At the PBEsol+DMFT at 600 K level, Ba₃RuNb₄O₁₅ (space group P4/mbm, No. 127) (double counting: following, bands: pbesol, kelvin: 600) shows a magnetic ions' share of the states at the poorer edge of the gap by DMFT, taken as 0 if there is no gap or a wide band sets it of 0.00 %.

At the PBEsol+DMFT at 600 K with a fixed double counting level, Fe3Ge2 (space group R-3m) (double counting: fixed, bands: pbesol, kelvin: 600) shows a magnetic ions' share of the states at the poorer edge of the gap by DMFT, taken as 0 if there is no gap or a wide band sets it of 0.00 %.

At the r2SCAN+DMFT at 600 K with a fixed double counting level, Co₃In₇ (space group Im3̄m, No. 229) (double counting: fixed, bands: r2scan, kelvin: 600) shows a magnetic ions' share of the states at the poorer edge of the gap by DMFT, taken as 0 if there is no gap or a wide band sets it of 0.00 %.

At the PBEsol+DMFT at 600 K with a fixed double counting level, Nb₄V₂Si₅ (space group Ibam, No. 72) shows a magnetic ions' share of the states at the poorer edge of the gap by DMFT, taken as 0 if there is no gap or a wide band sets it of 0.00 %.